Calculated properties

Calculations on Pd3Pt2Zn (space group Cmmm, No. 65) with r2SCAN yield a maximum ρλ over the transport axes of 11.6 ×10⁻¹⁶ Ω m².

Calculations on Cu3Se2 (space group R32, No. 155) (at 4 GPa) with HSE06 yield a theoretical VBM–CBM gap of 0.00 eV.

With r2SCAN, we obtain for Ca2AgIn8 (space group P4/mmm, No. 123) a nearest-neighbour Ag–In distance of 2.87 angstrom, a dNN(In–In) of 3.18 angstrom and a nearest-neighbour Ca–In distance of 3.27 angstrom.

With r2SCAN+rVV10, we obtain for amorphous titanium hafnium yttrium oxide (Ti0.44Hf0.32Y0.24O1.88) (remark: a learned potential made the glass) an average Born effective charge of Hf of 5.14 e, an average Born effective charge of O of -2.50 e, an average Born effective charge of Ti of 4.73 e and an average Born effective charge of Y of 4.07 e.